We ran r2SCAN meta-GGA on Mg2ZnCdSe4 in Cm and found that its shortest Se nearest-neighbour distance is 2.457 Å and its first-shell Se bond distance (max.) is 2.654 Å.